Computed values

With DFT (r2SCAN), we obtain for Na2Te4O9 (disodium tetratellurite) (P-1) a ∂Eg/∂p of -108 meV/GPa, a theoretical derivative of the band gap with respect to ln V of 2.84 eV, a theoretical volume deformation potential of the minimum direct band gap of 2.98 eV and a hydrostatic bulk modulus of 26.4 GPa.